Q: What does r²SCAN give for Lu4N2S3 (C2/m)?
A: The electron effective mass m* is 0.97 m_0.

Q: What does r²SCAN give for ScCoGa₂ (Cmcm, #63)?
A: The formation energy per atom is -0.5 eV per atom.

Task: estimate the PET-OMAD-S (machine-learned potential) result for MgPb3TeSe3 (Pm).
Answer: formation energy per atom -0.6 eV per atom

Task: estimate the HSE result for Na2ThTeO6 (R-3).
Answer: calculated minimum vertical gap between the valence and conduction bands 5.43 eV, calculated E_g^SOC 5.06 eV and calculated direct band gap with SOC 5.44 eV

Task: estimate the BLYP+D3 result for K₃SbO₄ (P4̄3n, #218) (-3% (001) biaxial strain) (remark: doubtful).
Answer: hole effective mass (harmonic mean over directions) 5.334 m_0

Q: What does r2SCAN+D3(BJ) give for geikielite (magnesium titanate) (R3̄, #148)?
A: The average high-frequency dielectric constant is 4.385, the long-wavelength index of refraction (isotropic average) is 2.094 and the optical anisotropy Δn (n_e − n_o) is -0.272.
As measured, MgTiO3 (R-3) has a refractive index of 2.19 (geikielite (hexagonal), mean index).

Task: estimate the r2SCAN with HSE06 band edges result for Te-site Tm in Zn₂MoO₄(TeO₃) (P2₁, #4) (at the allowed chemical potentials that minimize its formation energy).
Answer: formation energy with the Fermi level at midgap 2.97 eV

Q: What does a calculation of effective masses (r2SCAN on HSE06's structure, without spin-orbit coupling) give for BiScO₄ (P2/c, #13)?
A: The electron density-of-states effective mass is 0.45 m_0, the DOS effective mass m_d* for holes is 5.58 m_0, the direction-averaged hole mass is 3.07 m_0, the minimum energy separation to the next conduction band for states near the CBM is 1.49 eV, the minimum directional electron effective mass is 0.37 m_0 and the maximum directional electron effective mass is 0.77 m_0.